First-principles data

Ag₃CrTe₄ in Ima2, #46 / PET-OMat-S (machine-learned potential) / shear modulus (Hill average) 6.91 GPa / Young's modulus (Hill average) 18.38 GPa / highest zone-centre vibration of the computed cell 244.5 cm⁻¹ / energy relative to the P-43m order 52.73 meV/atom / Poisson's ratio (Hill average) 0.331 / longitudinal speed of sound in a polycrystal 2.049 km/s
chalcopyrite ZnSiN₂ / PET-MAD-S 1.6 (machine-learned potential) / shear modulus (Hill average) 121.2 GPa / Young's modulus (Hill average) 303.8 GPa / elastic constant C11 311.0 GPa / elastic constant C12 145.8 GPa / elastic constant C13 160.8 GPa / elastic constant C33 290.3 GPa
InGa₄AsBi₄ in R3m, #160 / PET-OMat-S (machine-learned potential) / shear modulus (Hill average) 17.35 GPa / Young's modulus (Hill average) 44.70 GPa / elastic constant C11 60.01 GPa / elastic constant C12 23.76 GPa / elastic constant C13 20.06 GPa / elastic constant C33 68.90 GPa
ordered AgInZrTe₀.₅Se₂.₅ in Pm, #6 / DFT (PBEsol) / shear modulus (Hill average) 18.48 GPa / Young's modulus (Hill average) 47.07 GPa / highest zone-centre vibration of the computed cell 222.8 cm⁻¹ / energy of mixing from AgInZrTe3 and AgInZrSe3 in the P21/m structure 22.05 meV/atom / Poisson's ratio (Hill average) 0.273 / longitudinal speed of sound in a polycrystal 3.047 km/s
CdZn₂BeTe₄ in P-42m, #111 / MACE-MPA-0 (machine-learned potential) / shear modulus (Hill average) 19.70 GPa / Young's modulus (Hill average) 51.86 GPa / elastic constant C11 63.56 GPa / elastic constant C12 39.38 GPa / elastic constant C13 38.77 GPa / elastic constant C33 62.43 GPa
Bi2Se2ICl in P3m1, 2 + 2 superlattice / rev-vdW-DF2 / shear modulus (Hill average) 12.20 GPa / Young's modulus (Hill average) 31.03 GPa / Poisson's ratio (Hill average) 0.272
CsO₃Cl in P2₁/m, #11 / DFT (PBEsol) / shear modulus (Hill average) 5.65 GPa / Young's modulus (Hill average) 14.53 GPa / Poisson's ratio (Hill average) 0.286 / longitudinal speed of sound in a polycrystal 2.404 km/s / transverse speed of sound in a polycrystal 1.316 km/s
HgCd₅S₅Te in P3m1, #156 / DFT (PBEsol) / shear modulus (Hill average) 15.44 GPa / Young's modulus (Hill average) 42.46 GPa / elastic constant C11 78.60 GPa / elastic constant C12 49.08 GPa / elastic constant C13 40.99 GPa / elastic constant C33 89.10 GPa